[DFT (PBEsol)] CoNi4Be8 [R-3m, no. 166]: PBEsol orientation-averaged coefficient of linear thermal expansion α at 300 K in the full quasiharmonic approximation = 11.0 ×10⁻⁶ K⁻¹, PBEsol share of the thermal expansion from γ > 0 modes offset by γ < 0 modes at 300 K = 0.00 %
[DFT (PBEsol)] monoclinic Ga2O3: PBEsol orientation-averaged coefficient of linear thermal expansion α at 300 K in the full quasiharmonic approximation = 5.6 ×10⁻⁶ K⁻¹, PBEsol share of the thermal expansion from γ > 0 modes offset by γ < 0 modes at 300 K = 5 % [experimental value: linear thermal expansion coefficient 7 10⁻⁶/K]